DFT results

tripotassium orthovanadate [#121]
functional: r2SCAN+D3
volume of the conventional unit cell (16 atoms): 290.1 Å³

VTi$_{2}$Si$_{3}$C$_{6}$ [#156]
functional: r2SCAN meta-GGA
unit cell volume (Z = 1): 137.6 Å³

MgMnOSe [#6]
functional: DFT (PBE)
unit cell volume (4 atoms): 61.57 Å³

AuPF4 [Cmmm]
functional: optB88-vdW
remark: doubtful: it relaxed to a cell whose proportions differ from the given one's by over 8%
cell volume (12 atoms): 194.0 Å³

NiZn [C2/m]
functional: r2SCAN meta-GGA
unit cell volume (Z = 4): 93.36 Å³

TiVMo2O6 [R3]
functional: r2SCAN+U
conventional cell volume (hexagonal axes, Z = 3): 338.4 Å³
volume per atom: 11.28 Å³

Sc$_{2}$InSe [#194]
functional: SG4
unit cell volume (8 atoms): 174.4 Å³
volume per atom: 21.80 Å³

GaAl$_{2}$Sb$_{3}$ [#8]
functional: DFT (PBEsol)
unit cell volume: 698.0 Å³
number of formula units Z: 4

ZrGe$_{4}$SiN$_{8}$ [#160]
functional: DFT (PBEsol)
unit cell volume (hexagonal axes, 42 atoms): 433.8 Å³

VNb$_{3}$C$_{2}$N$_{2}$ [#156]
functional: SevenNet-l3i5 (machine-learned potential)
unit cell volume (Z = 1): 86.21 Å³

In$_{4}$Sb$_{3}$P [#25]
functional: r2SCAN+rVV10
volume of the unit cell: 257.1 Å³
number of formula units Z: 1

MgAuSb [#186]
functional: r2SCAN meta-GGA
cell volume V (Z = 2): 136.2 Å³